Formula, Space group, Method, Result
monoclinic AuSnAs2, "C2/m, no. 12", r2SCAN, average Bader volume of Au 23.9 Å3; average Bader volume of Sn 22.1 Å3; average Bader volume of As 22.1 Å3
monoclinic La4RhSb, "C2/c, no. 15", r2SCAN, average Bader volume of La 29.5 Å3; average Bader volume of Rh 26.9 Å3; average Bader volume of Sb 41.0 Å3
trigonal ZrMo2O8, "P-3m1, no. 164", r2SCAN, average Bader volume of Zr 10.2 Å3; average Bader volume of Mo 11.1 Å3; average Bader volume of O 18.4 Å3
Zr2Co3Ni, R-3m, r2SCAN, average Bader volume of Zr 13.9 Å3; average Bader volume of Co 14.0 Å3; average Bader volume of Ni 14.5 Å3
monoclinic Sr4Ir2Ga3, "C2/m, no. 12", r2SCAN, average Bader volume of Sr 23.4 Å3; average Bader volume of Ir 30.4 Å3; average Bader volume of Ga 28.6 Å3
RbPb2Br5, I4/mcm, r²SCAN+rVV10, average Bader volume of Rb 27.3 Å3; average Bader volume of Pb 24.0 Å3; average Bader volume of Br 35.7 Å3
tetragonal In2TeSe, "I41/amd, no. 141", r²SCAN+rVV10, average Bader volume of In 22.0 Å3; average Bader volume of Te 35.0 Å3; average Bader volume of Se 30.3 Å3
SrAgZnSi2, I-4m2, r2SCAN, average Bader volume of Sr 18.0 Å3; average Bader volume of Ag 20.9 Å3; average Bader volume of Zn 16.1 Å3; average Bader volume of Si 21.4 Å3
tetragonal C16H24AgKN4O12, "I4/m, no. 87", r²SCAN+rVV10, average Bader volume of K 21.9 Å3; average Bader volume of Ag 16.1 Å3; average Bader volume of C 7.0 Å3; average Bader volume of O 18.0 Å3; average Bader volume of N 11.5 Å3; average Bader volume of H 4.7 Å3
hexagonal HfMo2, "P63/mmc, no. 194", r2SCAN, average Bader volume of Hf 14.9 Å3; average Bader volume of Mo 19.4 Å3
orthorhombic CuAuIn2S4, "Fmm2, no. 42", r2SCAN, average Bader volume of Cu 14.4 Å3; average Bader volume of Au 25.7 Å3; average Bader volume of In 18.6 Å3; average Bader volume of S 26.3 Å3
orthorhombic La4PdSi3, "Pmm2, no. 25", r2SCAN, average Bader volume of La 25.4 Å3; average Bader volume of Pd 27.7 Å3; average Bader volume of Si 26.7 Å3